DFT results

CoN2Re7 (space group C2/m) / r2SCAN / volume 12.5 Å³ per atom
FeLiO4Ti (space group Imma) / r2SCAN+U / largest atomic moment 3.98 μB / magnetisation 0.00 T / lead of parallel spins over the best other order -15 meV per magnetic atom [lab value: FeLiO4Ti (spinel, Fd-3m): saturation moment per atom = 0.02 μB (quenched from 1000 °C)]
F4MnRb (space group P-1) / r2SCAN+U+rVV10 / formation energy -2.91 eV per atom
Ca2Cl2P2Sn (space group Pm) / PBEsol / bulk modulus 32 GPa
Al2PAs (space group R3m), -3.6% biaxial strain in the (11-20) plane / r2SCAN / energy relative to the unstrained cell 31.46 meV/atom / mean in-plane stress, positive in tension -6.534 GPa
CaNNi (space group P4_2/mmc) / r2SCAN / formation energy -0.76 eV per atom
KNiSb (space group P63/mmc) / r2SCAN+rVV10 / formation energy -0.13 eV per atom
AuKSn (space group P6_3/mmc) / r2SCAN / volume 32.4 Å³ per atom